When ordered CoIn0.25Al0.75 (No. 47) is calculated with PBEsol, the cell volume V is 97.12 Å³, the number of atoms in the cell is 8 and the volume per atom is 12.14 Å³.
When FePd5Au4 (No. 123) is calculated with r2SCAN, the unit cell volume (Z = 1) is 157.4 Å³.
When Zn4Cd2SnO8 (No. 139) is calculated with HSE06, the unit-cell volume (30 atoms) is 359.2 Å³.
We ran rigid-ion Morse (force field) on Ba2TiO4 (I4/mmm) and found that its unit cell volume (Z = 2) is 214.3 Å³.
We ran r2SCAN on Ag3SbO4 (No. 91) and found that its unit-cell volume is 446.4 Å³ and its number of formula units Z is 4.
When Sn2Si3C4Ge (No. 156) is calculated with PBE, the cell volume V is 148.0 Å³ and the number of atoms in the cell is 10.
When Pb4SSe3 (Imma) is calculated with PBEsol, the unit-cell volume is 879.7 Å³ and the number of atoms in the cell is 32.
We ran r2SCAN on Na3Ce2MnS6 (C2/m) and found that its unit cell volume (24 atoms) is 545.3 Å³.